Computed values

According to r²SCAN, TiNbPd2 [Pmmm] has a volume of 16 A^3/atom.
According to r²SCAN with HSE06 band edges, a F monovacancy in BaF6Sr2 [#139] (4d site at (0, 0.5, 0.25)) (remark: further charges may be stable) has a number of singly occupied orbitals in the +1 charge state of 0.00, a number of singly occupied orbitals in the 0 charge state of 1 and a number of singly occupied orbitals in the -1 charge state of 0.00.
At the r²SCAN level, CaCu5 [#191] shows a room-temperature resistivity of 6 μΩ-cm.
According to PET-MAD-S 1.6 (machine-learned potential), AlMo3PtTi3 [#146] has a compression modulus of 179 GPa.
According to r²SCAN, GaIrO6Y [#163] has a phonon contribution to the Helmholtz free energy (T = 50 K) of 68 meV atom⁻¹, a phonon contribution to the Helmholtz free energy (T = 100 K) of 66 meV atom⁻¹, a phonon contribution to the Helmholtz free energy (T = 200 K) of 58 meV atom⁻¹, a phonon contribution to the Helmholtz free energy (T = 298 K) of 42 meV atom⁻¹, a phonon contribution to the Helmholtz free energy (T = 600 K) of -43 meV atom⁻¹ and a phonon contribution to the Helmholtz free energy (T = 1000 K) of -210 meV atom⁻¹.
At the MACE-MPA-0+D3(BJ) (machine-learned potential) level, a Ga atom occupying a Ge lattice site in Ag2GeTe3 [#9] (1 in every 6 substituted) shows a substitution energy of -0.7 eV.
At the r²SCAN level, a Pt3Zn contact to ZnO(000-1) shows an interface energy E_int of 1.43 J/m^2.
At the r²SCAN level, 193Ir Mössbauer spectroscopy of IrSbSr [#62] shows an isomeric shift of iridium referred to Ir metal of -0.20 mm/s.